Q: What does r2SCAN give for HfB2O5 in P2_1/c (temperature: 300)?
A: The phonon thermal conductivity κph in the direction where it is highest, from the Boltzmann equation with r2SCAN at room temperature is 15.84 W/m-K, the average LTC at room temperature excluding isotope scattering, from r2SCAN Boltzmann transport calculations is 13.29 W/m-K, the fractional four-phonon contribution to the inverse lifetime of heat-carrying phonons at room temperature from Boltzmann transport theory at the r2SCAN level is 2.1 %, the Λ50 at room temperature (phonon BTE, r2SCAN) is 132.6 nm, the κL along a at room temperature (BTE, r2SCAN) is 14.06 W/m-K and the r2SCAN lattice thermal conductivity κL in the b direction at room temperature from the phonon Boltzmann equation is 11.83 W/m-K.

Task: estimate the PBEsol result for a neutral vacant niobium site (Va_Nb) in Nb2WSi6 in C222 (36-atom cell, from the pure elements).
Answer: E_form 3.58 eV

Task: estimate the r2SCAN result for a nickel substitutional on cobalt (Ni_Co) in Fe5Co in P4/mmm (1 in 4).
Answer: mean density of states in a window of roughly ±0.4 eV centred on EF 0.506 states/eV per atom, DOS spin polarization near EF -40.16 %, total magnetization of the cell 58.46 Bohr magnetons and maximum site-projected spin moment 2.804 Bohr magnetons

Q: What does HSE06 give for Bi2NiGeO6 in R3?
A: The computed energy gap is 4.06 eV.

Task: estimate the r2SCAN result for (NO2)2Zr4(NO3)(PO4)2(OH)F10 in P1.
Answer: net spin moment 0.00 μB per atom

Task: estimate the r2SCAN result for a substitutionally disordered alloy of CoxSc1−xPt3 (x = 0.25) in Pm-3m.
Answer: avg. NN spacing (Co–Pt) 2.77 Å and avg. NN spacing (Sc–Pt) 2.80 Å

Q: What does r2SCAN+rVV10 give for Ac2C2I in C2/c?
A: The intraband plasma frequency is 2.63 eV, the RMS Fermi velocity is 4.36 ×10⁵ m/s, the ρλ is 42.9 ×10⁻¹⁶ Ω m², the lowest plasma frequency ωp is 0.53 eV, the largest principal plasma frequency is 4.04 eV and the resistivity scaling figure of merit ρλ for the best axis is 21.0 ×10⁻¹⁶ Ω m².

Q: What does r2SCAN+rVV10 give for La6RuIr2Br3 in C2/m?
A: The reflection dip wavelength λ_dip is 550 nm and the reflectance at the dip is 31 %.